Simulation summary

With SCAN, we obtain for α-cadmium arsenide [No. 142] a unit cell volume (Z = 32) of 4104 Å³ and a volume per atom of 25.65 Å³.
With vdW-DF-C09, we obtain for VRbCl₆ [No. 12] a volume of the conventional unit cell of 431.1 Å³ and a number of atoms in the cell of 16.
Calculations on HfZr2NbN4 [P3m1] with HSE06 hybrid DFT yield a unit cell volume of 91.29 Å³ and a number of atoms in the cell of 8.
With MS0, we obtain for CaTiF6 [Fm-3m] a unit-cell volume (32 atoms) of 568.2 Å³ and a volume per atom of 17.76 Å³.
With r2SCAN meta-GGA, we obtain for Ru₂TaTi [No. 225] a volume of the unit cell (Z = 4) of 242.3 Å³.
Calculations on MnAl6 [Cmcm] with r2SCAN meta-GGA yield a cell volume V (Z = 4) of 425.0 Å³.
Calculations on Zn₂Ru₂CaB [No. 123] with DFT (PBEsol) yield a unit cell volume of 93.00 Å³ and a number of formula units Z of 1.
Calculations on ordered Ge₀.₂₅Si₀.₇₅ [No. 10] with DFT (PBE) yield a unit cell volume (8 atoms) of 170.0 Å³.
With r2SCAN+rVV10, we obtain for Al₂Fe₃Ge [No. 194] a unit-cell volume of 155.8 Å³ and a number of formula units Z of 2.
With r2SCAN+D3(BJ)-ATM, we obtain for TaTlRb₂Se₄ [No. 121] a cell volume of 538.0 Å³, a number of formula units Z of 2 and a volume per atom of 33.62 Å³.
Calculations on zinc-blende gallium antimonide [No. 216] with SCAN yield a unit cell volume of 227.5 Å³ and a number of atoms in the cell of 8.
With r2SCAN meta-GGA, we obtain for NiSrF₄ [No. 36] a volume of the conventional unit cell of 319.9 Å³ and a number of atoms in the cell of 24.
Calculations on NiPtBa₄ [No. 12] with BEEF-vdW yield a unit cell volume (12 atoms) of 548.6 Å³.
Calculations on ZnHfO3 [R3c] with DFT (PBE) yield a volume of the unit cell (hexagonal axes, 30 atoms) of 355.7 Å³.
Calculations on β-cristobalite silica [No. 227] with r2SCAN meta-GGA yield a unit cell volume (Z = 8) of 405.4 Å³.
With DFT (PBEsol), we obtain for MgAl2Se4 [I-42m] a unit cell volume of 346.4 Å³ and a number of atoms in the cell of 14.
With SCAN, we obtain for niobium arsenide (NbAs) [No. 109] a unit cell volume (8 atoms) of 138.5 Å³ and a volume per atom of 17.31 Å³.
With DFT (PBEsol), we obtain for kagome iron monostannide [No. 191] (remark: not the ground state) a conventional cell volume of 102.7 Å³, a number of atoms in the cell of 6 and a volume per atom of 17.11 Å³.
Calculations on NiBe3 [Pm-3m] with DFT (PBE) yield a cell volume of 34.04 Å³ and a number of atoms in the cell of 4.
With SG4, we obtain for Ga₂SrGe₂ [No. 164] a unit cell volume of 113.4 Å³ and a number of atoms in the cell of 5.
Calculations on SnGeSi₂O₈ [No. 10] with SevenNet-0 (machine-learned potential) yield a unit-cell volume of 230.8 Å³ and a number of formula units Z of 2.
Calculations on cubic SrTiO3 [Pm-3m] with r2SCAN meta-GGA yield a volume of the unit cell of 59.65 Å³ and a number of atoms in the cell of 5.
Calculations on BeCaI₄ [No. 31] with r2SCAN+rVV10 yield a conventional cell volume of 439.6 Å³, a number of atoms in the cell of 12 and a volume per atom of 36.63 Å³.
With r2SCAN meta-GGA, we obtain for chalcopyrite BeSiAs₂ a cell volume V (16 atoms) of 303.4 Å³.
Calculations on BaHgSe2 [Pmc21] with DFT (PBEsol) yield a unit-cell volume (Z = 4) of 484.5 Å³ and a volume per atom of 30.28 Å³.
With r2SCAN+rVV10, we obtain for NH₄Na₂Tl₃Be₂InAlF₁₄ [No. 1] a conventional cell volume (Z = 1) of 351.1 Å³.
Calculations on ZnPtAuHf [No. 216] with r2SCAN meta-GGA yield a unit-cell volume (Z = 4) of 270.3 Å³.
With r2SCAN+rVV10, we obtain for Sn₃CaS₄ [No. 6] a unit cell volume (8 atoms) of 192.2 Å³ and a volume per atom of 24.02 Å³.
Calculations on Zr3CO4 [R-3m] with r2SCAN+rVV10 yield a cell volume V (hexagonal axes, Z = 6) of 554.4 Å³.
With SevenNet-l3i5 (machine-learned potential), we obtain for CoIr₄Zr₅ [No. 123] a cell volume V (10 atoms) of 177.1 Å³ and a volume per atom of 17.71 Å³.
With r2SCAN meta-GGA, we obtain for In4GaAs5 [Imm2] a conventional cell volume of 545.5 Å³, a number of formula units Z of 2 and a volume per atom of 27.28 Å³.
With DFT (PBE), we obtain for NbC [P63/mmc] a conventional cell volume of 45.02 Å³ and a number of formula units Z of 2.